Simulation summary

Compound	Symmetry	Theory	Share of polar phonons in the pure crystal's scattering of holes at 600 K [%]	Ratio of the best axis's peak power factor with holes at 600 K by AMSET to the worst axis's at that doping	Peak power factor with holes at 600 K by AMSET along the best axis [μW/(cm K²)]	Conductivity with 10¹⁹ holes per cm³ at 600 K by AMSET [S/cm]	Mobility with 10¹⁹ holes per cm³ at 600 K by AMSET [cm²/(V s)]
ZnSc₂S₄ thiospinel	-	AMSET without the carriers' screening of phonons (r²SCAN's bands fitted to HSE06's, with spin-orbit coupling)	97	1.0	10.9	14	9
Sr₃BiN	No. 221	AMSET without the carriers' screening of phonons (r²SCAN's bands fitted to HSE06's, with spin-orbit coupling)	99	1.0	4.6	85	53
BaCdSe₂	No. 62	AMSET without the carriers' screening of phonons (r²SCAN's bands fitted to HSE06's, with spin-orbit coupling)	95	40.6	13.5	4	3
AgCd2InS4	Cm	AMSET without the carriers' screening of phonons (r²SCAN's bands fitted to HSE06's, with spin-orbit coupling)	89	20.5	15.3	7	4
o-Zr₃N₄	-	AMSET without the carriers' screening of phonons (r²SCAN's bands fitted to HSE06's, with spin-orbit coupling)	98	1.8	4.8	17	11